DFT results

Task: estimate the hybrid DFT (HSE06) result for TaZrMnO6 (space group P4_2nm, no. 102).
Answer: ε_∞ 4.83, refractive index n 2.20, refractive index anisotropy (Δn) 0.238, normal-incidence reflectivity from ε_∞ 0.140 and electronic part of the polarisability (α_el) 14.2 Å³ per formula unit

Task: estimate the DD-RSH-CAM result for a S vacancy in ordered Sb2Se1.5S1.5 (space group P2_1/m, no. 11) (crystallographic site 2e, x/a = 0.06, y/b = 0.25, z/c = 0.88) (remark: further charges may be stable).
Answer: transition level ε(2−/2+) measured from the VBM 1.15 eV and transition level ε(2−/2+) measured down from the CBM 0.36 eV

Q: What does r²SCAN+rVV10 give for a film of Fm-3m niobium nitride (100) on I23 Bi12GeO20 (100)?
A: The shortest interfacial contact distance is 1.77 Å.

Task: estimate the DFT (r2SCAN) result for Mn2PdAu9 (space group P4/mmm).
Answer: net magnetic moment μ 0.0 μ_B/atom

Task: estimate the DFT (r2SCAN) result for Al2In2Mg7 (space group C2/m, no. 12).
Answer: orbital-resolved DOS at E_F for In 5s (eV⁻¹ per In atom) 0.13, orbital-resolved DOS at E_F for In 5p (eV⁻¹ per In atom) 0.31 and orbital-resolved DOS at E_F for Al 3p (eV⁻¹ per Al atom) 0.44

Q: What does DFT (r2SCAN) give for Eu3WO9B (space group P6_3, no. 173)?
A: The G-modulus is 53.6 GPa, the modulus of elasticity in tension is 134 GPa, the Poisson's ratio ν is 0.25, the crystal density is 7.68 g/cm^3, the bulk modulus of elasticity is 86.9 GPa and the universal anisotropic index is 0.38.

Task: estimate the DFT (r2SCAN) result for lithium metaborate dihydrate (LiB(OH)4) (space group Pbca, no. 61) (temp. 300 K).
Answer: heat-carrier mean free path (median) 21 nm and median speed of heat-carrying phonons 3.1 km s⁻¹

Task: estimate the hybrid DFT (HSE06) result for BaPbRhGe2 (space group I4mm).
Answer: bulk modulus B 76 GPa